DFT results

YTa(PO₄)₂(SeO₄) (space group Cc) by r²SCAN => electron polaron level below the CBM 3.66 eV, stabilization energy due to electron self-trapping 1.76 eV